Compound, Space group, System, Method, Result
BaCrN3, Cmcm, -, DFT-r2SCAN, energy above the ground-state hull 61 meV atom⁻¹; cohesive energy (E_coh) 4.73 eV per atom; electronic DOS g(EF) 0.10 per eV per atom; γ_bare 1.15 mJ/(mol K²); volumetric mass density 5.05 g/cc
Pd3AuP8, R-3, -, DFT-r2SCAN, energy above the ground-state hull 93 meV atom⁻¹; cohesive energy (E_coh) 3.88 eV per atom; electronic DOS g(EF) 0.43 per eV per atom; γ_bare 12.1 mJ/(mol K²); volumetric mass density 6.51 g/cc; ΔHf (incl. SOC) -0.324 eV per atom
Ir3ZnAl2, P4/mmm, -, DFT-r2SCAN, energy above the ground-state hull 0.0 meV atom⁻¹; cohesive energy (E_coh) 5.83 eV per atom; electronic DOS g(EF) 0.16 per eV per atom; γ_bare 2.28 mJ/(mol K²); volumetric mass density 14.35 g/cc; ΔHf (incl. SOC) -0.794 eV per atom
Rb3U3NpS8, R-3m, -, r2SCAN+rVV10, energy above the ground-state hull 8 meV atom⁻¹; cohesive energy (E_coh) 5.16 eV per atom; electronic DOS g(EF) 0.24 per eV per atom; γ_bare 8.4 mJ/(mol K²); volumetric mass density 5.42 g/cc; ΔHf (incl. SOC) -1.780 eV per atom
Ca2Rh3As, R-3m, -0.5% (0001) biaxial strain, PBEsol+DMFT, electronic specific-heat coefficient γ 7.962 mJ/(mol K²)
MgCdGe2P4, I-4, -, "r2SCAN, harmonic, at constant volume", "Cv (r2SCAN, harmonic, T = 298 K) 175.2 J/(mol K)"
CsHgBr3, Pm-3m, -, r2SCAN+rVV10, energy above the ground-state hull 15 meV atom⁻¹; cohesive energy (E_coh) 2.36 eV per atom; electronic DOS g(EF) 0.14 per eV per atom; γ_bare 1.65 mJ/(mol K²); volumetric mass density 5.57 g/cc; ΔHf (incl. SOC) -1.166 eV per atom
LaAcI4, P2/m, -, r2SCAN+rVV10, energy above the ground-state hull 105 meV atom⁻¹; cohesive energy (E_coh) 3.87 eV per atom; electronic DOS g(EF) 0.70 per eV per atom; γ_bare 9.90 mJ/(mol K²); volumetric mass density 5.82 g/cc; ΔHf (incl. SOC) -1.539 eV per atom